Pd2AgAu5 (Pbam) by r2SCAN → λ at the reflectance dip 500 nm, reflectivity at the dip 49 %